Computed values

Calculations on Tl2HgSnSe4 (I-42m) with DFT-r2SCAN yield a unit cell volume of 463.7 Å³ and a number of formula units Z of 2.